Calculated properties

## Ta₄W₃Pd (space group #47)
r2SCAN meta-GGA results
width of the hyperbolic region: 0.00 eV
average interband contribution to Im(ε) in the 800–2500 nm range: 53

## BaAuZn₂ (space group #160)
r2SCAN meta-GGA results
width of the hyperbolic region: 0.00 eV
average interband contribution to Im(ε) in the 800–2500 nm range: 27

## Ge₃AsTe₄ (space group #44)
r2SCAN+rVV10 results
width of the hyperbolic region: 0.00 eV
average interband contribution to Im(ε) in the 800–2500 nm range: 84

## Mg₃In (space group #139)
r2SCAN meta-GGA results
width of the hyperbolic region: 0.00 eV
average interband contribution to Im(ε) in the 800–2500 nm range: 47

## La₂Pd₃AuZn₄ (space group #115)
r2SCAN meta-GGA results
width of the hyperbolic region: 0.00 eV
average interband contribution to Im(ε) in the 800–2500 nm range: 38

## Zn5Ga2Al (space group Pbam)
r2SCAN meta-GGA results
width of the hyperbolic region: 0.00 eV
average interband contribution to Im(ε) in the 800–2500 nm range: 39

## SrAg₆Ga₂ (space group #123)
r2SCAN meta-GGA results
width of the hyperbolic region: 0.00 eV
average interband contribution to Im(ε) in the 800–2500 nm range: 48

## Ag₂BiSbTe₄ (space group #119)
r2SCAN+rVV10 results
width of the hyperbolic region: 0.00 eV
average interband contribution to Im(ε) in the 800–2500 nm range: 54

## SrIn₆ (space group #125)
r2SCAN meta-GGA results
width of the hyperbolic region: 0.00 eV
average interband contribution to Im(ε) in the 800–2500 nm range: 45

## Sr3Rh4Si4 (space group Immm)
r2SCAN meta-GGA results
width of the hyperbolic region: 0.00 eV
average interband contribution to Im(ε) in the 800–2500 nm range: 35

## HfTi2Pd2 (space group I4/mmm)
r2SCAN meta-GGA results
width of the hyperbolic region: 0.00 eV
average interband contribution to Im(ε) in the 800–2500 nm range: 48

## BaTa₃Se₆ (space group #193)
r2SCAN+rVV10 results
width of the hyperbolic region: 0.16 eV
average interband contribution to Im(ε) in the 800–2500 nm range: 0.02

## LaCuIn₄ (space group #63)
r2SCAN meta-GGA results
width of the hyperbolic region: 0.00 eV
average interband contribution to Im(ε) in the 800–2500 nm range: 58

## Y₂MnPdC (space group #123)
r2SCAN meta-GGA results
width of the hyperbolic region: 0.00 eV
average interband contribution to Im(ε) in the 800–2500 nm range: 26

## Ta₄NbMn (space group #123)
r2SCAN meta-GGA results
width of the hyperbolic region: 0.00 eV
average interband contribution to Im(ε) in the 800–2500 nm range: 39

## BaZn₂Ga₂ (space group #129)
r2SCAN meta-GGA results
width of the hyperbolic region: 0.00 eV
average interband contribution to Im(ε) in the 800–2500 nm range: 23